| Formula | Space group | Method | Atomic volume [Å^3/atom] |
|---|---|---|---|
| CsTlAg2Br4 | I222, No. 23 | r2SCAN | 36 |